{"formula": "cubic MnMoSb", "sg": "F4̄3m", "xc": "r²SCAN", "d ln μ/d ln V of the magnetic moment μ": 28.3, "K [GPa]": 153}
{"formula": "hexagonal Ir₃Mn", "sg": "P6₃/mmc", "xc": "r²SCAN", "d ln μ/d ln V of the magnetic moment μ": 1.44, "K [GPa]": 280}
{"formula": "LaCeZn2As2O2", "sg": "P4mm", "xc": "r²SCAN", "d ln μ/d ln V of the magnetic moment μ": 0.23, "K [GPa]": 70.2}
{"formula": "hexagonal Ir₂FeBa₃O₉", "sg": "P6₃/mmc", "xc": "r²SCAN+U", "d ln μ/d ln V of the magnetic moment μ": 0.03, "K [GPa]": 137}
{"formula": "orthorhombic Zn₃Rh₄Fe", "sg": "Pmmm", "xc": "r²SCAN", "d ln μ/d ln V of the magnetic moment μ": 0.54, "K [GPa]": 199}
{"formula": "BaFeN3", "sg": "C2/m", "xc": "r²SCAN", "d ln μ/d ln V of the magnetic moment μ": 0.32, "K [GPa]": 40.7}
{"formula": "tetragonal Pt₄Pd₄Ni", "sg": "I4/mmm", "xc": "r²SCAN", "d ln μ/d ln V of the magnetic moment μ": 1.90, "K [GPa]": 218}
{"formula": "orthorhombic Fe₁₀YLa", "sg": "Pmmm", "xc": "r²SCAN", "d ln μ/d ln V of the magnetic moment μ": 0.66}